{"formula": "SnCrS2", "sg": "P21/m, No. 11", "xc": "r2SCAN+rVV10", "maximum local spin magnetic moment μ_spin within a sphere [Bohr magnetons]": 2.64}
{"formula": "Ga2Hf6C", "sg": "P4/mmm, No. 123", "xc": "MACE-MPA-0 (machine-learned potential)", "stiffness matrix element C44 [GPa]": 91.26, "ν_VRH": 0.278, "longitudinal acoustic velocity (polycrystalline average) [km/s]": 4.392, "transverse elastic wave velocity in the polycrystal [km/s]": 2.437, "Debye temperature from elastic constants [K]": 305.2}
{"formula": "Ti3GaC", "sg": "Pm-3m", "xc": "r2SCAN", "mass density [g/cm3]": 5.25, "energy above the lowest-energy combination of other phases [meV per atom]": 54, "crystal binding energy relative to isolated atoms [eV per atom]": 5.61, "total DOS at the Fermi energy [per eV per atom]": 0.56}
{"formula": "NpPuO5", "sg": "C2/c", "xc": "r2SCAN", "conduction-band effective mass along c [m_e]": 3.2, "effective electron mass in the b direction [m_e]": 10, "electron effective mass perpendicular to the bc plane [m_e]": 28}
{"formula": "YSb2", "sg": "C2/m", "xc": "r2SCAN+rVV10", "ω_p [eV]": 4.24, "RMS Fermi velocity [×10⁵ m/s]": 8.29, "figure of merit ρ_0λ [×10⁻¹⁶ Ω m²]": 26.5, "smallest principal plasma frequency [eV]": 1.64, "largest principal plasma frequency [eV]": 5.51, "ρλ product along the best axis [×10⁻¹⁶ Ω m²]": 16.7}
{"formula": "USrTl2F8", "sg": "Pmmm, No. 47", "xc": "r2SCAN+U", "net magnetization [μB per atom]": 0.00}
{"formula": "NiAg2Cs3Cl9", "sg": "P-3m1, No. 164", "xc": "r2SCAN+U+rVV10", "g(E_F) [per eV per atom]": 0.27}
{"formula": "BiGaAu5", "sg": "P4/mmm, No. 123", "xc": "r2SCAN", "gallium electric field gradient (V_zz) [×10²¹ V/m²]": 0.72, "EFG asymmetry parameter η at the Ga site": 0.00, "modulus of the gallium nuclear quadrupole coupling e²Qq/h [MHz]": 2.97, "highest NQR transition frequency for Ga [MHz]": 1.49, "bismuth electric field gradient (V_zz) [×10²¹ V/m²]": 23.0, "EFG asymmetry parameter η at the Bi site": 0.00}
{"formula": "HgFrF3", "sg": "Pm-3m, No. 221", "xc": "r2SCAN", "Hg 5d orbital occupancy per atom": 9.9, "band center ε_5d − E_VBM of occupied Hg states [eV]": -4.42, "F 2p orbital occupancy per atom": 5.7, "band center ε_2p − E_VBM of occupied F states [eV]": -2.58}
{"formula": "HfRbH2Cl8", "sg": "P-1, No. 2", "xc": "r2SCAN+rVV10", "computed min. direct gap [eV]": 1.13, "computed band gap with SOC [eV]": 0.97}
{"formula": "TlPd6Mg", "sg": "I4mm, No. 107", "xc": "r2SCAN, from the optical spectrum", "Drude plasma energy ħω_p [eV]": 3.53}
{"formula": "Pt8Ru(301) surface", "sg": "I4/mmm, No. 139", "case": "slab: large", "xc": "RPBE", "H adsorption energy (RPBE) [eV]": -0.33, "O adsorption energy (RPBE) [eV]": 0.97, "DFT-RPBE ΔΔE_ads(H − O) [eV]": -1.30}
{"formula": "Mo3WSe4S4", "sg": "P3m1, No. 156", "case": "temp. 300 K", "xc": "r2SCAN+rVV10", "lattice thermal conductivity along the a axis within a single 100 nm grain [W/(m·K)]": 30, "κ_L along b in a single 100 nm grain [W/(m·K)]": 30, "c-axis lattice thermal conductivity of a single 100 nm grain [W/(m·K)]": 0.30}
{"formula": "GeAsTe", "sg": "Pnna, No. 52", "xc": "HSE06", "ε_∞": 9.72, "RI": 3.12, "birefringence δ": 0.440, "sub-bandgap reflectance": 0.265, "electronic contribution to the polarizability [Å³ per formula unit]": 15.7}
{"formula": "Co5TmP3", "sg": "Pnma, No. 62", "xc": "r2SCAN", "Tm 5d partial density of states at the Fermi level per eV per Tm atom": 0.26, "Co 3d partial density of states at the Fermi level per eV per Co atom": 0.52, "P 3p partial density of states at the Fermi level per eV per P atom": 0.13}
{"formula": "Rb2CuHgBr5", "sg": "Cmc21", "xc": "r2SCAN+rVV10", "Br 4p orbital occupancy per atom": 5.6, "band center ε_4p − E_VBM of occupied Br states [eV]": -3.09}
{"formula": "AlZr2Sb2", "sg": "P-4c2, No. 116", "xc": "r2SCAN+rVV10", "mass density [g/cm3]": 6.25, "crystal binding energy relative to isolated atoms [eV per atom]": 4.61, "total DOS at the Fermi energy [per eV per atom]": 0.502}
{"formula": "GdSO4F", "sg": "Pnma, No. 62", "xc": "r2SCAN", "maximum local spin magnetic moment μ_spin within a sphere [Bohr magnetons]": 6.85, "energy of the lowest competing magnetic order relative to the lowest altermagnetic order [meV per magnetic atom]": 0.0}
{"formula": "Au2BaSi2", "sg": "I4/mmm, No. 139", "xc": "r2SCAN", "resistivity–mean free path product along the worst axis [×10⁻¹⁶ Ω m²]": 14.9}
{"formula": "VGaCu2S4", "sg": "I-4, No. 82", "xc": "revTPSS", "maximum atom-resolved spin moment [Bohr magnetons]": 1.800}
{"formula": "Ga4SrBaO8", "sg": "Imm2, No. 44", "xc": "r2SCAN", "√⟨u_a²⟩ of Ba at 298 K [Å]": 0.095, "root-mean-square displacement of barium atoms along b at 298 K [Å]": 0.096, "u_rms,∥c(Ba, 298 K) [Å]": 0.125, "√⟨u_a²⟩ of Sr at 298 K [Å]": 0.087, "root-mean-square displacement of strontium atoms along b at 298 K [Å]": 0.083, "u_rms,∥c(Sr, 298 K) [Å]": 0.092}
{"formula": "SnPt9Sb2", "sg": "P2/m, No. 10", "xc": "r2SCAN", "mean atomic volume [Å³/atom]": 16.7}
{"formula": "ZrHf2Sr2O8", "sg": "C2/m, No. 12", "xc": "evGW0@PBEsol", "computed energy band gap [eV]": 6.48}
{"formula": "InRh3(001) surface", "sg": "Pmmn, No. 59", "case": "9.5 Å thin film", "xc": "optB88-vdW", "computed energy band gap [eV]": 0.00}